Computed values

a-C94Si6 (ρ = 3.318 g/cm³) | r²SCAN+rVV10 (remark: a learned potential made the glass) | Young modulus: 743 GPa | mean number of nearest neighbours: 3.91 | average bond distance: 1.584 angstrom | E_form: 0.609 eV per atom | hydrostatic pressure: 12 GPa
TmRu2Si2 (I4/mmm) | r2SCAN | unscreened Drude plasma frequency ħω_p: 4.69 eV | lowest principal unscreened plasma frequency: 4.29 eV | energy of the lowest-lying plasmon: 18.45 eV | opaque-surface solar absorptance α_sol: 48 % | VLT (10 nm film): 30 % | energy width ΔE of the hyperbolic window: 0.00 eV
AuNbS2 (P6_3/mmc) | r2SCAN | shortest Au–S bond length: 2.32 angstrom | shortest Nb–S bond length: 2.47 angstrom
LaRhP (I41md), (110) surface, 7.2 Å film | HSE06 (remark: doubtful: it includes the strain energy of another functional's geometry) | specific surface energy: 1.12 J/m²
CsTi3SnBi4 (P6/mmm) | r²SCAN+rVV10 | mass density: 7.52 g/cm3 | cohesive energy of the solid: 3.63 eV per atom | D(EF): 0.543 per eV per atom
Rb6Ba2CaI12 (R-3) | r2SCAN | magnetic moment: 0.00 μB per atom
Mg3Al (Imm2) | r2SCAN | DOS at the Fermi level: 0.39 per eV per atom
GaAl4N2P3 (1 0 0) surface (I-4m2), 3.6 Å film | HISS | theoretical band gap: 2.45 eV